{"formula": "Al2RhLa", "sg": "Cmcm", "xc": "r2SCAN", "E_f [eV/atom]": -0.84}
{"formula": "In3Ti4", "sg": "P6/mmm", "xc": "MS0", "E_f [eV/atom]": -0.10}
{"formula": "Sn3CuRh4La2", "sg": "P-4m2", "xc": "r2SCAN", "E_f [eV/atom]": -0.69}
{"formula": "UBrCl2", "sg": "Cmcm", "xc": "r²SCAN+rVV10", "E_f [eV/atom]": -2.15, "measured": "UBrCl2 (phase not stated): formation enthalpy -202.1 kcal/mol (298 K, relative to gaseous Br2 or I2, inferred from tabulated entropies)"}
{"formula": "Al4NiMn3", "sg": "Fmmm", "xc": "PBEsol", "E_f [eV/atom]": -0.33}
{"formula": "LaAlGe2", "sg": "P-3m1", "xc": "r2SCAN", "E_f [eV/atom]": -0.62}
{"formula": "CsKC2", "sg": "Pnma", "xc": "PBEsol", "E_f [eV/atom]": 0.30}
{"formula": "Al2In4Sb3As3", "sg": "P-4m2", "xc": "HSE06", "remark": "doubtful: it includes the strain energy of another functional's geometry", "E_f [eV/atom]": -0.31}
{"formula": "Sn8AuPd", "sg": "C222", "case": "superlattice with 1/1 periodicity", "xc": "AM05", "remark": "doubtful: it includes the strain energy of another functional's geometry", "E_f [eV/atom]": -0.18}
{"formula": "Cd2Mg2SSe2Te", "sg": "Amm2", "xc": "TM", "remark": "doubtful: it includes the strain energy of another functional's geometry", "E_f [eV/atom]": -0.82}
{"formula": "AlGa6PSb6", "sg": "Imm2", "xc": "PET-OMAD-S (machine-learned potential)", "E_f [eV/atom]": -0.15}
{"formula": "BiSn3Pt4Ba2", "sg": "P-4m2", "xc": "r2SCAN", "E_f [eV/atom]": -0.81}
{"formula": "In2AlGaTe4", "sg": "Cm", "xc": "PET-OMAD-S (machine-learned potential)", "E_f [eV/atom]": -0.28}
{"formula": "Ti0.25Fe0.75B", "sg": "Pnma", "case": "statistically disordered mixed crystal", "xc": "r2SCAN", "E_f [eV/atom]": -0.37}
{"formula": "Ga9La12Ge11", "sg": "Amm2", "xc": "r2SCAN", "E_f [eV/atom]": -0.86}
{"formula": "La2Sr", "sg": "I4/mmm", "xc": "LDA", "E_f [eV/atom]": 0.07}